Computed values

Q: What does r²SCAN+rVV10 give for Cs3Bi7 [P212121]?
A: The density is 6.92 g cm⁻³ and the E_coh per atom is 2.30 eV/atom.

Q: What does r²SCAN give for Zr4Ti2In3C3 [C2/c]?
A: The Zr 4d orbital occupancy per atom is 2.9, the occupied Zr 4d band center relative to the Fermi level is -2.46 eV, the Ti 3d orbital occupancy per atom is 2.7, the occupied Ti 3d band center relative to the Fermi level is -2.03 eV, the In 5s orbital occupancy per atom is 1.2 and the occupied In 5s band center relative to the Fermi level is -5.29 eV.

Q: What does PBEsol+SOC give for BeHgMnSe3 [Imm2] (remark: not the ground state)?
A: The largest local magnetic moment (spin contribution) is 4.265 Bohr magnetons and the largest orbital moment magnitude on any atom is 0.010 Bohr magnetons.

Task: estimate the r²SCAN result for Sr2ZrPd3Sb4 [P-4m2] (remark: metallic, and in good metals electrons carry most of the heat).
Answer: K/G 3.25, vl 3.91 km/s, transverse sound velocity 1.83 km/s, Debye-averaged speed of sound 2.06 km/s, ΘD 210 K and lower limit of lattice thermal conductivity 0.50 W m⁻¹ K⁻¹

Q: What does r²SCAN give for ThNi2Sn2 [P4/nmm]?
A: The CIELAB lightness L* is 74, the a* is 3, the CIE 1976 b* coordinate is 5 and the C* value in CIELAB color space is 6.

Task: estimate the r²SCAN with HSE06 band edges result for a vacant tin site (Va_Sn) in Cu2CdSnSe2S2 [C2] (remark: further charges may be stable).
Answer: zero-phonon line (ZPL) for electron capture at q = +2 0.57 eV, relaxation energy for electron capture in charge state +2 0.29 eV, ⟨ħω⟩ (e⁻ capture, initial q = +2) 20 meV, Huang–Rhys factor S (lower bound, electron capture, q = +2) 14.6 and classical activation energy for non-radiative electron capture by a centre of charge +2 0.07 eV

Q: What does r²SCAN give for PdRhF6 [P21/c]?
A: The me* along b is 5.8 m_e and the a-axis electron effective mass is 8.8 m_e.

Task: estimate the HSE result for C21H14BrClN2 [P-1].
Answer: calculated direct band gap 4.09 eV and calculated band gap with SOC 4.02 eV

Q: What does r²SCAN give for PdCuZn4 [C2/m]?
A: The average DOS within approximately ±0.2 eV of the Fermi level is 0.263 states/eV per atom.

Task: estimate the r²SCAN+U result for Bi2ZnVO6 [Cm].
Answer: closest V–O contact distance 1.68 angstrom, closest Zn–O contact distance 1.89 angstrom and closest Bi–O contact distance 2.20 angstrom

Task: estimate the r²SCAN result for Cu2AgAl [Pmmn].
Answer: calculated energy gap 0.00 eV

Q: What does HSE06 + spin-orbit coupling give for Ba3V2Se8 [R-3m]?
A: The undoped thermopower at 900 K with ∇T along a is 728 uV/K.

Q: What does r²SCAN shifted to the HSE06 gap give for EuHfO3Cl [C2/m]?
A: The refractive index extrapolated to infinite wavelength is 1.90, the electronic contribution to the dielectric constant is 3.60, the real part of the complex refractive index at 589 nm is 1.95, the long-wavelength birefringence is 0.090, the birefringence (λ = 589 nm) is 0.127 and the reciprocal dispersive power is 17.

Q: What does r²SCAN give for ZrNbB4 [P6/mmm]?
A: The volume is 9.7 Å^3/atom.

Q: What does r²SCAN give for an Y3Co2(100) slab [Pnnm] (Y-terminated, with Co beneath)?
A: The specific surface energy is 0.97 J m⁻².

Q: What does r²SCAN give for AgScS2 [P-4m2]?
A: The frequency of the lowest Γ-point optical mode (negative values denote imaginary frequencies) is 47.78 cm^-1.